Simulation summary

According to r2SCAN+U, monoclinic RbCrTiV$_2$O$_8$ (Cm) has a bulk modulus K of 155 GPa.